formula, space group, functional, result
barium tetragermanate-type BaSi₄O₉, P321, DFT-r2SCAN, elastic compliance sum S11 + S12 at 0 K 4.15 1/TPa; compliance coefficient S13 (0 K) -1.28 1/TPa; compliance coefficient S33 (0 K) 5.23 1/TPa
orthorhombic indium vanadate, -, DFT-r2SCAN, compliance coefficient S11 (0 K) 6.65 1/TPa; compliance coefficient S22 (0 K) 12.5 1/TPa; compliance coefficient S33 (0 K) 8.50 1/TPa; compliance coefficient S12 (0 K) -3.39 1/TPa; compliance coefficient S13 (0 K) -2.47 1/TPa; compliance coefficient S23 (0 K) -1.72 1/TPa
chalcopyrite copper aluminum sulfide, -, DFT-r2SCAN, elastic compliance sum S11 + S12 at 0 K 10.1 1/TPa; compliance coefficient S13 (0 K) -5.96 1/TPa; compliance coefficient S33 (0 K) 15.3 1/TPa
hexagonal Co1 Ru7, P-6m2, DFT-r2SCAN, elastic compliance sum S11 + S12 at 0 K 1.60 1/TPa; compliance coefficient S13 (0 K) -0.46 1/TPa; compliance coefficient S33 (0 K) 1.90 1/TPa